Crystal; Space group; Theory; Result
Ca3Mn2Fe3O12; P1; r2SCAN; volume of the conventional unit cell (Z = 1) 233.6 Å³
Cu5Sn; C2; PET-OMAD-S (machine-learned potential); "cell volume V (12 atoms) 155.7 Å³; volume per atom 12.97 Å³"
Sc2Pt; P-62m; r2SCAN; "volume of the conventional unit cell (Z = 3) 183.9 Å³; volume per atom 20.43 Å³"
AgBiS; P1; r²SCAN+D3(BJ)-ATM; "unit cell volume 154.6 Å³; number of formula units Z 2"
In5P2As3; I-4m2; HSE06; "unit-cell volume 546.6 Å³; number of formula units Z 2"
VCr; Imma; HSE06; "cell volume V 95.91 Å³; number of formula units Z 4; volume per atom 11.99 Å³"
Nb2SnC MAX phase; P63/mmc; PBE; volume of the unit cell (Z = 2) 127.7 Å³
Zr13S24; P-1; r2SCAN; "unit cell volume 850.3 Å³; number of formula units Z 1; volume per atom 22.98 Å³"